DFT results

r²SCAN+U predicts that RbPb2MoF8 in P2/m has a Bader volume averaged over Rb sites of 23.6 Å^3, a Bader volume averaged over Pb sites of 21.9 Å^3, a Bader volume averaged over Mo sites of 13.1 Å^3 and a Bader volume averaged over F sites of 14.8 Å^3. r²SCAN predicts that La4NiCu3 in Pm has a Bader volume averaged over La sites of 25.7 Å^3, a Bader volume averaged over Ni sites of 22.6 Å^3 and a Bader volume averaged over Cu sites of 22.6 Å^3. r²SCAN predicts that LaPd4As2 in P42/mnm has a Bader volume averaged over La sites of 20.8 Å^3, a Bader volume averaged over Pd sites of 17.0 Å^3 and a Bader volume averaged over As sites of 18.1 Å^3. r²SCAN gives La4Ir2Pd in C2/m a Bader volume averaged over La sites of 27.7 Å^3, a Bader volume averaged over Ir sites of 32.6 Å^3 and a Bader volume averaged over Pd sites of 30.3 Å^3. r²SCAN+rVV10 gives C8H14O8 in P-1 a Bader volume averaged over C sites of 6.7 Å^3, a Bader volume averaged over H sites of 4.8 Å^3 and a Bader volume averaged over O sites of 15.8 Å^3. r²SCAN gives Pt3AgB in R-3m a Bader volume averaged over Pt sites of 17.1 Å^3, a Bader volume averaged over Ag sites of 15.6 Å^3 and a Bader volume averaged over B sites of 5.8 Å^3. r²SCAN gives Cs2TcO4 in Pnma a Bader volume averaged over Cs sites of 35.6 Å^3, a Bader volume averaged over Tc sites of 12.3 Å^3 and a Bader volume averaged over O sites of 19.0 Å^3. r²SCAN+rVV10 predicts that Ag3TeS3I in R3m has a Bader volume averaged over Ag sites of 20.7 Å^3, a Bader volume averaged over Te sites of 29.6 Å^3, a Bader volume averaged over S sites of 25.3 Å^3 and a Bader volume averaged over I sites of 40.9 Å^3. r²SCAN gives La5Mg4Cu in P4/mmm a Bader volume averaged over La sites of 31.0 Å^3, a Bader volume averaged over Mg sites of 29.4 Å^3 and a Bader volume averaged over Cu sites of 27.5 Å^3. r²SCAN predicts that Ca7Ge6 in Pnma has a Bader volume averaged over Ca sites of 15.4 Å^3 and a Bader volume averaged over Ge sites of 37.5 Å^3. r²SCAN gives La2YAu in P4mm a Bader volume averaged over La sites of 33.9 Å^3, a Bader volume averaged over Y sites of 21.8 Å^3 and a Bader volume averaged over Au sites of 33.5 Å^3. r²SCAN gives AgCu2PSe4 in I-42m a Bader volume averaged over Ag sites of 22.4 Å^3, a Bader volume averaged over Cu sites of 15.0 Å^3, a Bader volume averaged over P sites of 16.1 Å^3 and a Bader volume averaged over Se sites of 26.4 Å^3.